Computed values

R3m Sb2TeSe2(0001) on I41/a SrMoO4(101) was studied in r²SCAN+rVV10 with HSE06 band edges, where its valence-band offset (Sb$_2$TeSe$_2$ minus SrMoO$_4$) equals 2.05 eV and its conduction-band offset (Sb$_2$TeSe$_2$ minus SrMoO$_4$) equals -2.63 eV.
Within SCAN0, tetragonal indium gallium aluminum arsenide In$_2$GaAlAs$_4$ (space group P$\bar{4}$m2) (keeping the In$_2$GaAlSb$_4$ lattice) (remark: doubtful: the run may have ended in a false, metastable or unconverged electronic or spin state) is found to have a calculated E$_g$^dir of 0.650 eV.
Within r²SCAN, caesium hydrogen sulphate (space group P2₁/c, #14) is found to have a mean force-constant self-term for Cs of 31 N/m, a mean force-constant self-term for H of 211 N/m, a mean force-constant self-term for S of 1258 N/m and a mean force-constant self-term for O of 393 N/m.
Within HSE06, the (100) surface of RaBiO2I (space group Cmcm) (9.2 Å film) is found to have a calculated energy band gap of 1.68 eV.
Within r²SCAN, Hf6NiSn2 (space group P-62m) is found to have a density of states at the Fermi level with spin-orbit coupling of 0.65 per eV per atom.
Within r²SCAN + spin-orbit coupling, electrons in the conduction band of orthorhombic lanthanum gallium oxide LaGaO$_3$ (space group Imma) is found to have a S (300 K, doping 1e+18 cm⁻³) of -388 μV K⁻¹, a S (300 K, doping 1e+19 cm⁻³) of -199 μV K⁻¹ and a S (300 K, doping 1e+20 cm⁻³) of -61 μV K⁻¹.
Within LDA, cubic niobium ruthenium arsenide NbRuAs (space group F$\bar{4}$3m) is found to have a Hill-averaged Poisson ratio of 0.345, a polycrystalline longitudinal sound velocity of 5.896 km s⁻¹, a polycrystalline transverse sound velocity of 2.868 km s⁻¹ and an elastic Debye temperature θ$_D$ of 375.0 K.
Within r²SCAN+U+rVV10, monoclinic CuKSbI$_6$ (space group C2) is found to have an electronic DOS at the Fermi energy of 0.35 per eV per atom.